We ran r2SCAN, harmonic, at constant volume on calcium ferrite-type CaAl2O4 in Pnma and found that its harmonic heat capacity at 298 K by r2SCAN is 120.4 J/(mol K). Experiment gives CaAl2O4 (P21/c) a heat capacity of 120.8 J/(mol K) (298.15 K). We ran r2SCAN, harmonic, at constant volume on Lu4MgGe4 in Pnma and found that its harmonic heat capacity at 298 K by r2SCAN is 215.1 J/(mol K). When Ta17Zn5 in P2/m is calculated with r2SCAN, harmonic, at constant volume, the harmonic heat capacity at 298 K by r2SCAN is 530 J/(mol K). We ran r2SCAN, harmonic, at constant volume on Ti4GaC2 in P63/mmc and found that its harmonic heat capacity at 298 K by r2SCAN is 135.8 J/(mol K). When LiGeBO4 in I-4 is calculated with r2SCAN, harmonic, at constant volume, the harmonic heat capacity at 298 K by r2SCAN is 105.7 J/(mol K). We ran r2SCAN, harmonic, at constant volume on Li3TeF in Pm-3m and found that its harmonic heat capacity at 298 K by r2SCAN is 112.5 J/(mol K). When AlAsO3 in R-3 is calculated with r2SCAN+rVV10, harmonic, at constant volume, the harmonic heat capacity at 298 K by r2SCAN is 85.5 J/(mol K). When Ho2Pt2O7 pyrochlore (element: Ho) is calculated with r2SCAN, harmonic, at constant volume, the harmonic heat capacity at 298 K by r2SCAN is 205 J/(mol K).